DFT results

crystal & symmetry & system & functional & result & lab value \\
\hline
Co4 Ga1 Se8 (001) & F$\bar{4}$3m, no. 216 & d$_{slab}$ = 10.0 Å & PBEsol+DMFT & linear specific heat coefficient γ 20.09 mJ/(mol K²) & - \\
As4 Ba1 Co6 & I4/mmm, no. 139 & - & r²SCAN & energy above the convex hull 100 meV/atom; cohesive energy 4.07 eV/atom; density of states at the Fermi level 0.43 per eV per atom; γ$_{band}$ 11.2 mJ/(mol K²); density 7.67 g/cm³ & - \\
Cu$_{2}$SnS$_{3}$ (dicopper tin trisulfide) & Cmc2$_{1}$, no. 36 & - & r²SCAN & vibrational entropy at 50 K 25.8 J/(mol K); vibrational entropy at 100 K 70.8 J/(mol K); vibrational entropy at 200 K 145.8 J/(mol K); vibrational entropy at 298 K 198.0 J/(mol K); vibrational entropy at 600 K 298.2 J/(mol K); vibrational entropy at 1000 K 373.8 J/(mol K) & Cu2SnS3 (phase not stated): standard entropy = 196.3 J/(mol K) (298 K, EMF) \\
Al1 Mg2 Pt2 & C2/c, no. 15 & - & r²SCAN & energy above the convex hull 50 meV/atom; cohesive energy 4.55 eV/atom; density of states at the Fermi level 0.23 per eV per atom; γ$_{band}$ 2.70 mJ/(mol K²); density 8.78 g/cm³; formation enthalpy with spin-orbit coupling -0.857 eV/atom & - \\
Ta2CrIr & P4/mmm & -3.6% biaxial strain in the (001) plane, other dimensions held & PBEsol+DMFT & linear specific heat coefficient γ 5.648 mJ/(mol K²) & - \\
Ba4 Cu1 O12 Sb3 & Im$\bar{3}$m, no. 229 & - & r²SCAN & vibrational entropy at 50 K 44 J/(mol K); vibrational entropy at 100 K 150 J/(mol K); vibrational entropy at 200 K 350 J/(mol K); vibrational entropy at 298 K 506 J/(mol K); vibrational entropy at 600 K 822 J/(mol K); vibrational entropy at 1000 K 1068 J/(mol K) & - \\
Al8 Hf1 Y3 & P3m1, no. 156 & - & r²SCAN & energy above the convex hull 38 meV/atom; cohesive energy 4.48 eV/atom; density of states at the Fermi level 0.43 per eV per atom; γ$_{band}$ 12.4 mJ/(mol K²); density 4.72 g/cm³; formation enthalpy with spin-orbit coupling -0.525 eV/atom & - \\
ZrS2 & R-3m & - & r2SCAN+rVV10 & vibrational entropy at 50 K 9.0 J/(mol K); vibrational entropy at 100 K 25.8 J/(mol K); vibrational entropy at 200 K 60.0 J/(mol K); vibrational entropy at 298 K 85.5 J/(mol K); vibrational entropy at 600 K 135.0 J/(mol K); vibrational entropy at 1000 K 172.5 J/(mol K) & ZrS2 (P-3m1): standard entropy = 18.7 cal/(mol K) (298 K) \\
Ge2 La5 Sb2 & Cmce, no. 64 & - & r2SCAN+rVV10 & energy above the convex hull 27 meV/atom; cohesive energy 5.04 eV/atom; density of states at the Fermi level 0.74 per eV per atom; γ$_{band}$ 15.75 mJ/(mol K²); density 6.42 g/cm³; formation enthalpy with spin-orbit coupling -1.168 eV/atom & - \\
Ge1 Sn2 Sr6 & P$\bar{6}$2m, no. 189 & - & r²SCAN & energy above the convex hull 39 meV/atom; cohesive energy 3.03 eV/atom; density of states at the Fermi level 0.015 per eV per atom; γ$_{band}$ 0.27 mJ/(mol K²); density 4.18 g/cm³; formation enthalpy with spin-orbit coupling -0.681 eV/atom & - \\
Cd1 Mn4 Ta1 & F$\bar{4}$3m, no. 216 & - & PBEsol+DMFT & linear specific heat coefficient γ 42.576 mJ/(mol K²) & - \\
Mg1 Pd9 Sc2 & P4/mmm, no. 123 & - & r²SCAN & energy above the convex hull 4 meV/atom; cohesive energy 4.62 eV/atom; density of states at the Fermi level 0.76 per eV per atom; γ$_{band}$ 21.5 mJ/(mol K²); density 9.55 g/cm³ & - \\